Calculated properties

With r2SCAN+rVV10, we obtain for BaSrMgBi2 in Cmc21 an elastic constant (C44) of 14.4 GPa, an elastic constant (C55) of 25.4 GPa and an elastic constant (C66) of 32.4 GPa. With r²SCAN, we obtain for YbNiC2 in Amm2 an elastic constant (C44) of 137 GPa, an elastic constant (C55) of 79.1 GPa and an elastic constant (C66) of 75.0 GPa. With r2SCAN+U, we obtain for SrWF5 in C2/c an elastic constant (C46) of -8.7 GPa. Calculations on PtCu2AuZn4 in Pmm2 with r²SCAN yield an elastic constant (C11) of 228 GPa, an elastic constant (C12) of 105 GPa, an elastic constant (C13) of 104 GPa, an elastic constant (C22) of 192 GPa, an elastic constant (C23) of 136 GPa and an elastic constant (C33) of 204 GPa. Calculations on C2H4CuN8O2 in P-1 with r2SCAN+rVV10 yield an elastic constant (C44) of 26.2 GPa, an elastic constant (C55) of 22.9 GPa, an elastic constant (C66) of 9.7 GPa, an elastic constant (C14) of 1.2 GPa, an elastic constant (C15) of 19.0 GPa and an elastic constant (C16) of 6.0 GPa. With r²SCAN, we obtain for SrCdB2O5 in C2/c an elastic constant (C11) of 158 GPa, an elastic constant (C12) of 76.0 GPa, an elastic constant (C13) of 68.4 GPa, an elastic constant (C22) of 138 GPa, an elastic constant (C23) of 59.1 GPa and an elastic constant (C33) of 149 GPa. Calculations on VMnAs in P4/nmm with r²SCAN yield an elastic constant (C11) of 136 GPa, an elastic constant (C12) of 115 GPa, an elastic constant (C13) of 59.3 GPa, an elastic constant (C33) of 281 GPa, an elastic constant (C44) of 56.1 GPa and an elastic constant (C66) of 92.4 GPa. Calculations on HfZnAl4 in Cmmm with r²SCAN yield an elastic constant (C11) of 174 GPa, an elastic constant (C12) of 72.8 GPa, an elastic constant (C13) of 78.5 GPa, an elastic constant (C22) of 153 GPa, an elastic constant (C23) of 75.3 GPa and an elastic constant (C33) of 161 GPa. Calculations on Ti2WO6 in C2/m with r2SCAN+U yield an elastic constant (C46) of 29.5 GPa. With r²SCAN, we obtain for MgZnSeS in R3m an elastic constant (C11) of 103 GPa, an elastic constant (C12) of 46.0 GPa, an elastic constant (C13) of 37.9 GPa, an elastic constant (C33) of 108 GPa, an elastic constant (C44) of 19.4 GPa and an elastic constant (C14) of -9.0 GPa. With r²SCAN, we obtain for Sc4PdAu2Ga in R-3m an elastic constant (C11) of 169 GPa, an elastic constant (C12) of 86.5 GPa, an elastic constant (C13) of 71.7 GPa, an elastic constant (C33) of 185 GPa, an elastic constant (C44) of 37.3 GPa and an elastic constant (C14) of -13.4 GPa. With r2SCAN+rVV10, we obtain for Ba2CuAs2 in C2/m an elastic constant (C11) of 86.9 GPa, an elastic constant (C12) of 24.6 GPa, an elastic constant (C13) of 34.2 GPa, an elastic constant (C22) of 104 GPa, an elastic constant (C23) of 26.2 GPa and an elastic constant (C33) of 87.7 GPa. With r²SCAN, we obtain for La4IrPt2 in C2/m an elastic constant (C44) of 17.3 GPa, an elastic constant (C55) of 8.9 GPa, an elastic constant (C66) of 22.4 GPa and an elastic constant (C35) of 5.9 GPa. Calculations on ScZrNiSi2 in C2/m with r²SCAN yield an elastic constant (C11) of 262 GPa, an elastic constant (C12) of 96.6 GPa, an elastic constant (C13) of 82.7 GPa, an elastic constant (C22) of 250 GPa, an elastic constant (C23) of 89.2 GPa and an elastic constant (C33) of 255 GPa. With r²SCAN, we obtain for La4AgCu6S10 in P-1 an elastic constant (C11) of 88.1 GPa, an elastic constant (C12) of 65.0 GPa, an elastic constant (C13) of 56.7 GPa, an elastic constant (C22) of 129 GPa, an elastic constant (C23) of 55.2 GPa and an elastic constant (C33) of 111 GPa. Calculations on HfZrGa in Fmmm with r²SCAN yield an elastic constant (C11) of 199 GPa, an elastic constant (C12) of 93.5 GPa, an elastic constant (C13) of 81.2 GPa, an elastic constant (C22) of 176 GPa, an elastic constant (C23) of 68.7 GPa and an elastic constant (C33) of 211 GPa. Calculations on CrN in Immm with r²SCAN yield an elastic constant (C44) of 166 GPa, an elastic constant (C55) of 145 GPa and an elastic constant (C66) of 255 GPa. Calculations on Mo5B6 in Cmmm with r²SCAN yield an elastic constant (C44) of 211 GPa, an elastic constant (C55) of 237 GPa and an elastic constant (C66) of 221 GPa. Calculations on C24H16N2 in Cm with r2SCAN+rVV10 yield an elastic constant (C46) of -2.4 GPa. With r²SCAN, we obtain for NbAu4Zn3 in P4/mmm an elastic constant (C11) of 176 GPa, an elastic constant (C12) of 133 GPa, an elastic constant (C13) of 137 GPa, an elastic constant (C33) of 164 GPa, an elastic constant (C44) of 61.3 GPa and an elastic constant (C66) of 48.8 GPa. With r2SCAN+rVV10, we obtain for C12H14N4S2 in P-1 an elastic constant (C24) of -3.3 GPa, an elastic constant (C25) of 0.8 GPa, an elastic constant (C26) of -5.7 GPa, an elastic constant (C34) of 2.8 GPa, an elastic constant (C35) of 0.8 GPa and an elastic constant (C36) of -1.9 GPa. With r²SCAN, we obtain for Tl3Ga9O2S13 in P-6 an elastic constant (C11) of 60.9 GPa, an elastic constant (C12) of 31.6 GPa, an elastic constant (C13) of 19.5 GPa, an elastic constant (C33) of 84.0 GPa and an elastic constant (C44) of 16.6 GPa. With r2SCAN+U, we obtain for Pr2NiZrO6 in P21/c an elastic constant (C11) of 266 GPa, an elastic constant (C12) of 132 GPa, an elastic constant (C13) of 115 GPa, an elastic constant (C22) of 240 GPa, an elastic constant (C23) of 121 GPa and an elastic constant (C33) of 244 GPa. With r²SCAN, we obtain for ZnSnP4O12 in C2/c an elastic constant (C46) of -12.1 GPa.